First-principles data

HSE06 hybrid DFT predicts that Pt2Pd2Mg (Immm) has a unit cell volume of 151.8 Å³ and a number of formula units Z of 2. r2SCAN meta-GGA predicts that YAgTe2 (P212121) has a unit cell volume (Z = 4) of 480.8 Å³.